Computed values

- K₆Ti₂OS₆ (P2₁/c): HSE calculated bandgap 3.6 eV